DFT results

When trigonal Ga1 In1 N2 (P3m1, No. 156) is calculated with PET-OMat-S (machine-learned potential), the cell volume V is 55.63 Å³ and the number of formula units Z is 1.